Boltzmann equation in the hybrid HSE06 predicts that Zn4Ta2O9 (P-3c1) has a coherence (tunnelling) conductivity normalised to total κ_L at 300 K (HSE06 + BTE) of 24.38 %, a lattice thermal conductivity anisotropy ratio κ_max/κ_min at 300 K (BTE, HSE06) of 1.14, a κ_L along the lowest-κ direction at 300 K (HSE06, BTE) of 2.67 W m⁻¹ K⁻¹, a phonon ⟨Γ/ω⟩ at 300 K (HSE06, BTE) of 4.77 % and a Tr(κ_ph)/3 at 300 K at the HSE06 level of 2.79 W m⁻¹ K⁻¹.

Boltzmann equation in the hybrid HSE06 predicts that platinum tin oxide (Pt2SnO6) (P21/c, No. 14) has a coherence (tunnelling) conductivity normalised to total κ_L at 300 K (HSE06 + BTE) of 3.05 %, a lattice thermal conductivity anisotropy κ_max/κ_min at 300 K (HSE06) of 1.5, a HSE06 lattice thermal conductivity along the least conductive direction at 300 K of 12.05 W m⁻¹ K⁻¹, a mean fractional phonon linewidth ⟨Γ/ω⟩ at T = 300 K from HSE06 of 1.2 % and an average κ_L at 300 K (HSE06, BTE) of 14.90 W m⁻¹ K⁻¹.

Boltzmann equation in the hybrid HSE06 gives chalcopyrite CuAlSe2 a coherence (tunnelling) conductivity normalised to total κ_L at 300 K (HSE06 + BTE) of 2.20 %, a lattice thermal conductivity anisotropy ratio κ_max/κ_min at 300 K (BTE, HSE06) of 1.12, a κ_L along the lowest-κ direction at 300 K (HSE06, BTE) of 5.18 W m⁻¹ K⁻¹, a phonon ⟨Γ/ω⟩ at 300 K (HSE06, BTE) of 1.96 % and a Tr(κ_ph)/3 at 300 K at the HSE06 level of 5.4 W m⁻¹ K⁻¹.

Boltzmann equation in the hybrid HSE06 predicts that copper magnesium indium sulfide (CuMg2InS4) (I-42m, No. 121) has a coherence (tunnelling) conductivity normalised to total κ_L at 300 K (HSE06 + BTE) of 2.68 %, a lattice thermal conductivity anisotropy ratio κ_max/κ_min at 300 K (BTE, HSE06) of 1.23, a κ_L along the lowest-κ direction at 300 K (HSE06, BTE) of 6.57 W m⁻¹ K⁻¹, a phonon ⟨Γ/ω⟩ at 300 K (HSE06, BTE) of 2.49 % and a Tr(κ_ph)/3 at 300 K at the HSE06 level of 7.59 W m⁻¹ K⁻¹.

Boltzmann equation in the hybrid HSE06 gives Cd2Si2As3P (C2) a coherence (tunnelling) conductivity normalised to total κ_L at 300 K (HSE06 + BTE) of 0.64 %, a lattice thermal conductivity anisotropy ratio κ_max/κ_min at 300 K (BTE, HSE06) of 1.18, a κ_L along the lowest-κ direction at 300 K (HSE06, BTE) of 8.46 W m⁻¹ K⁻¹, a phonon ⟨Γ/ω⟩ at 300 K (HSE06, BTE) of 0.92 % and a Tr(κ_ph)/3 at 300 K at the HSE06 level of 9.19 W m⁻¹ K⁻¹.

Boltzmann equation in the hybrid HSE06 predicts that iron chromium oxide (FeCrO3) (Pna21, No. 33) has a coherence (tunnelling) conductivity normalised to total κ_L at 300 K (HSE06 + BTE) of 4.41 % and a phonon ⟨Γ/ω⟩ at 300 K (HSE06, BTE) of 0.88 %.